Simulation summary

According to r²SCAN, B24LaY3 (P4/mmm) has an elastic shear modulus of 97.7 GPa, a Young modulus of 248 GPa, a Poisson's ratio of 0.27, a theoretical density of 3.99 g/cm3, a hydrostatic bulk modulus of 179 GPa and an elastic anisotropy index Aᵁ of 3.3.

At the r2SCAN+rVV10 level, Cd4Te5Zn (I-4m2) shows a bulk elastic modulus of 44 GPa.

At the Boltzmann equation in r2SCAN+U level, O4VZn2 (Imma) (remark: without scattering by spins) shows a ratio of maximum to minimum directional lattice thermal conductivity at room temperature from the Boltzmann transport equation with r2SCAN+U of 1.51, a minimum over directions of the lattice thermal conductivity κ_l at room temperature from Boltzmann transport using r2SCAN with a Hubbard U correction of 5.75 W/mK, a directionally averaged κ_L at room temperature (BTE, r2SCAN+U) of 6.83 W/mK and an average κ_lat (r2SCAN+U, 300 K, grain size 50 nm) of 3.8 W/mK.

At the r²SCAN level, BaInPd2 (R-3m) shows a volume of 26.0 Å³ per atom.

According to r2SCAN with HSE06 band edges, Li on a Ge(110) substrate has an n-SBH of 0.26 eV and a p-SBH of 0.39 eV.

At the r2SCAN+rVV10 level, C6H12Cl4N2O2Sn (P-1) shows a minimum tin–chlorine bond distance d_min of 2.40 Å.

According to r2SCAN+rVV10, Cu3TaTe3S (R3m) has a bulk elastic modulus of 41 GPa.

According to r²SCAN, Sr2Mg5Zn5 (Pmmm) has an E_form of -0.13 eV atom⁻¹.

According to r²SCAN, FeIr9Mn2 (P4/mmm) has a relative change in magnetic moment per unit volumetric strain, (dM/M)/(dV/V) of 1.15 and a hydrostatic bulk modulus of 291 GPa.

According to r²SCAN, CaO4Yb2 (Pnma) has a C44 of 74.6 GPa, a C55 of 62.8 GPa and a C66 of 58.0 GPa.

According to HSE06, La2NiO3F2 (Cccm) has a calculated minimum direct band gap of 4.50 eV.

According to r²SCAN, CuHf4Ni (P4/mmm) has a DOS at the Fermi level of 0.62 per eV per atom.

At the r²SCAN level, Ge2Pt7Zn (I4/mmm) shows a Ge 4p orbital occupancy per atom of 2.8 and a barycentre of the filled part of the Ge 4p band referenced to the Fermi energy of -5.16 eV.

At the HSE06 level, Ag3Ba2LiY2 (I4mm) shows a volume of 29.6 Å³ per atom.

According to r2SCAN+rVV10, a-(HfO2)0.534(TiO2)0.33(Lu2O3)0.136 (remark: a learned potential made the glass; this method failed its lab check; its conductivities tend to be low) has a vibrational thermal conductivity at 600 K in the Allen–Feldman model of 0.988 W/mK.

At the rMS-RPBEl level, AlRe2V2W (Pm) (2 + 2 superlattice) (remark: doubtful: it includes the strain energy of another functional's geometry) shows an E_form of -0.05 eV atom⁻¹.